First-principles data

r2SCAN+rVV10 predicts that TiAl(101) on V-ended V3Si(001) (A15 structure) has an interfacial cleavage energy of 3.79 J/m^2, an adhesion work (no more than twice the surface energy of the metal) of 3.79 J/m^2, an equilibrium wetting angle θeq of 32 deg and an interfacial distance of 1.72 angstrom. r2SCAN+rVV10 gives the cubic rubidium fluoride (100)/orthorhombic antimony selenide (100) interface a work of separation (WoS) of 0.164 J/m^2, a minimum distance across the interface d_min of 3.29 angstrom and an interface dipole (ID) of -0.599 eV. r2SCAN+rVV10 gives the monoclinic titanium trisulfide (001)/cubic germanium(111) interface a work of separation (WoS) of 0.744 J/m^2, a minimum distance across the interface d_min of 2.28 angstrom and an interface dipole (ID) of 0.857 eV. r2SCAN+rVV10 predicts that the cubic iron(II,III) oxide (110)/cubic indium phosphide (110) interface (remark: this method failed a lab check: work of separation) has a work of separation (WoS) of 1.09 J/m^2. r2SCAN+rVV10 predicts that the orthorhombic Ba₃P₄(110)/cubic zinc sulfide (100) interface has a work of separation (WoS) of 0.86 J/m^2, a minimum distance across the interface d_min of 2.25 angstrom and an interface dipole (ID) of -1.65 eV. r2SCAN+rVV10 gives the β-Mo₂N(001)/WC-type zirconium monotelluride (10-10) interface a work of separation (WoS) of 1.27 J/m^2, a minimum distance across the interface d_min of 2.77 angstrom and a work function of Mo₂N minus that of ZrTe of -0.95 eV. r2SCAN+rVV10 gives P21/c La2SiO5(100) on P21/m TiS3(001) a work of separation (WoS) of 0.456 J/m^2, a minimum distance across the interface d_min of 3.11 angstrom and an interface dipole (ID) of -0.0884 eV. r2SCAN+rVV10 gives the rutile iridium oxide (100)/rhombohedral RbTbS₂(10-14) interface (remark: this method failed a lab check: work of separation) a work of separation (WoS) of 1.39 J/m^2. r2SCAN+rVV10 predicts that the cubic trimolybdenum silicide (110)/tetragonal SrGa₄(101) interface has a work of separation (WoS) of 3.88 J/m^2, a minimum distance across the interface d_min of 2.55 angstrom and a work function of Mo₃Si minus that of SrGa₄ of -0.50 eV. r2SCAN+rVV10 predicts that the orthorhombic antimony selenide (100)/cubic ruthenium monosilicide (110) interface has a work of separation (WoS) of 1.27 J/m^2, a minimum distance across the interface d_min of 2.33 angstrom and an interface dipole (ID) of -0.43 eV. r2SCAN+rVV10 predicts that the monoclinic boron carbide (010)/α-Zn₂SiO₄(11-20) interface has a work of separation (WoS) of 3.37 J/m^2, a minimum distance across the interface d_min of 1.43 angstrom and an interface dipole (ID) of -0.89 eV. r2SCAN+rVV10 predicts that I4/mcm Ta5Si3(101) on P63/mmc LiNbO2(0001) (remark: this method failed a lab check: work of separation) has a work of separation (WoS) of 1.40 J/m^2. r2SCAN+rVV10 gives P-31m CaSb2O6(11-20) on Pnma TcP3(100) a work of separation (WoS) of 2.94 J/m^2, a minimum distance across the interface d_min of 1.57 angstrom and an interface dipole (ID) of 0.19 eV. r2SCAN+rVV10 gives the hexagonal Pt₂Si₃(0001)/orthorhombic nickel monosilicide (001) interface a work of separation (WoS) of 2.77 J/m^2, a minimum distance across the interface d_min of 2.26 angstrom and a work function of Pt₂Si₃ minus that of NiSi of -0.0120 eV. r2SCAN+rVV10 gives the cubic lithium selenide (110)/sillenite Bi₁₂GeO₂₀(110) interface a work of separation (WoS) of 0.781 J/m^2, a minimum distance across the interface d_min of 1.84 angstrom and an interface dipole (ID) of 0.395 eV. r2SCAN+rVV10 predicts that the zinc-blende zinc telluride (110)/cubic potassium chloride (100) interface has a work of separation (WoS) of 0.165 J/m^2, a minimum distance across the interface d_min of 2.47 angstrom and an interface dipole (ID) of 1.18 eV. r2SCAN+rVV10 gives the hexagonal tantalum disilicide (10-10)/cubic strontium selenide (100) interface (remark: this method failed a lab check: work of separation) a work of separation (WoS) of 1.00 J/m^2. r2SCAN+rVV10 predicts that I4/mmm Sr3Ti2O7(001) on P-4m2 InGaP2(100) [zincblende (110)] has a work of separation (WoS) of 0.779 J/m^2, a minimum distance across the interface d_min of 2.16 angstrom and an interface dipole (ID) of -2.44 eV. r2SCAN+rVV10 gives P-4m2 InGaP2(100) [zincblende (110)] on Pm-3m CsCl(110) a work of separation (WoS) of 0.431 J/m^2, a minimum distance across the interface d_min of 3.03 angstrom and an interface dipole (ID) of 2.15 eV. r2SCAN+rVV10 predicts that the fcc palladium(111)/chalcopyrite copper aluminum ditelluride (110) interface (remark: this method failed a lab check: work of separation) has a work of separation (WoS) of 2.12 J/m^2. r2SCAN+rVV10 gives the rhombohedral bismuth ferrite (11-20)/α-SrTa₂O₆(100) interface a work of separation (WoS) of 2.29 J/m^2, a minimum distance across the interface d_min of 1.92 angstrom and an interface dipole (ID) of 0.415 eV. r2SCAN+rVV10 gives the cubic SrMg(110)/tantalum nitride (10-10) (P-62m) interface, lattice match 4 a work of separation (WoS) of 2.54 J/m^2, a minimum distance across the interface d_min of 2.12 angstrom and a work function of SrMg minus that of TaN of -0.844 eV. r2SCAN+rVV10 gives the silicon carbide (110) (F-43m)/orthorhombic disilicon dinitride oxide (110) interface a work of separation (WoS) of 2.32 J/m^2, a minimum distance across the interface d_min of 1.48 angstrom and an interface dipole (ID) of 0.11 eV. r2SCAN+rVV10 gives the tetragonal niobium phosphide (103)/cubic carbon(100) interface (remark: this method failed a lab check: work of separation) a work of separation (WoS) of 2.80 J/m^2. r2SCAN+rVV10 gives the bcc tungsten(111)/hexagonal niobium diselenide (0001) interface, lattice match 2 a work of separation (WoS) of 2.25 J/m^2, a minimum distance across the interface d_min of 2.45 angstrom and a work function of W minus that of NbSe₂ of -1.58 eV. r2SCAN+rVV10 predicts that the rhombohedral molybdenum disulfide (0001)/rhombohedral magnesium cyanamide (01-12) interface has a work of separation (WoS) of 0.33 J/m^2, a minimum distance across the interface d_min of 3.05 angstrom and an interface dipole (ID) of 0.15 eV. r2SCAN+rVV10 gives the trigonal calcium iodide (0001)/rhombohedral indium monoselenide (0001) interface a work of separation (WoS) of 0.155 J/m^2, a minimum distance across the interface d_min of 3.81 angstrom and an interface dipole (ID) of -0.162 eV. r2SCAN+rVV10 gives the orthorhombic strontium carbonate (001)/tetragonal barium orthoplumbate (112) interface a work of separation (WoS) of 0.87 J/m^2, a minimum distance across the interface d_min of 2.37 angstrom and an interface dipole (ID) of -1.33 eV. r2SCAN+rVV10 gives the orthorhombic Pd₃B(001)/A15 Nb₃Te(110) interface a work of separation (WoS) of 4.63 J/m^2, a minimum distance across the interface d_min of 2.33 angstrom and a work function of Pd₃B minus that of Nb₃Te of 1.39 eV. r2SCAN+rVV10 predicts that P41212 Ti5Si4(001) on Pm-3m HfRu(100) has a work of separation (WoS) of 4.83 J/m^2, a minimum distance across the interface d_min of 2.30 angstrom and a work function of Ti₅Si₄ minus that of HfRu of 0.394 eV. r2SCAN+rVV10 predicts that Al(111) on ZnGa2O4(001) (spinel structure) (remark: this method failed its lab check) has an interfacial cleavage energy of 1.20 J/m^2, an adhesion work (no more than twice the surface energy of the metal) of 1.20 J/m^2 and an equilibrium wetting angle θeq of 81 deg. r2SCAN+rVV10 gives the rhombohedral bismuth(01-12)/fergusonite gadolinium niobate (110) interface (remark: this method failed a lab check: work of separation) a work of separation (WoS) of 0.57 J/m^2.